Computed values

crystal  space group  theory  result
Ca2Pd3CuSn4  P-4m2  r²SCAN  formation energy relative to the convex hull 40 meV per atom; cohesive energy per atom 3.93 eV atom⁻¹; total DOS at the Fermi energy 0.41 per eV per atom; bare Sommerfeld coefficient 9.6 mJ/(mol K²); density 7.06 g cm⁻³; formation energy with SOC -0.590 eV atom⁻¹
La6Zn5Ga  Cmmm  r²SCAN  formation energy relative to the convex hull 13 meV per atom; cohesive energy per atom 3.19 eV atom⁻¹; total DOS at the Fermi energy 1.05 per eV per atom; bare Sommerfeld coefficient 29.5 mJ/(mol K²); density 6.41 g cm⁻³
MgNb2B6  P6/mmm, no. 191  r²SCAN  formation energy relative to the convex hull 0.0 meV per atom; cohesive energy per atom 6.38 eV atom⁻¹; total DOS at the Fermi energy 0.16 per eV per atom; bare Sommerfeld coefficient 3.51 mJ/(mol K²); density 5.53 g cm⁻³
La3Rh4Sn4  Immm  r²SCAN  formation energy relative to the convex hull 44 meV per atom; cohesive energy per atom 5.07 eV atom⁻¹; total DOS at the Fermi energy 0.42 per eV per atom; bare Sommerfeld coefficient 10.9 mJ/(mol K²); density 8.79 g cm⁻³; formation energy with SOC -0.834 eV atom⁻¹
ZrTiSi  I4/mmm, no. 139  r²SCAN  formation energy relative to the convex hull 14 meV per atom; cohesive energy per atom 5.84 eV atom⁻¹; total DOS at the Fermi energy 0.51 per eV per atom; bare Sommerfeld coefficient 3.57 mJ/(mol K²); density 5.22 g cm⁻³
HfGe  Pnma, no. 62  r²SCAN  formation energy relative to the convex hull 2 meV per atom; cohesive energy per atom 5.81 eV atom⁻¹; total DOS at the Fermi energy 0.17 per eV per atom; bare Sommerfeld coefficient 0.80 mJ/(mol K²); density 11.49 g cm⁻³; formation energy with SOC -0.694 eV atom⁻¹
Rh2In3  Immm, no. 71  r²SCAN  formation energy relative to the convex hull 96 meV per atom; cohesive energy per atom 4.00 eV atom⁻¹; total DOS at the Fermi energy 0.38 per eV per atom; bare Sommerfeld coefficient 4.50 mJ/(mol K²); density 9.75 g cm⁻³
Ag3Au6Ge  P21/m, no. 11  r²SCAN  formation energy relative to the convex hull 58 meV per atom; cohesive energy per atom 3.30 eV atom⁻¹; total DOS at the Fermi energy 0.30 per eV per atom; bare Sommerfeld coefficient 7.0 mJ/(mol K²); density 14.97 g cm⁻³; formation energy with SOC 0.002 eV atom⁻¹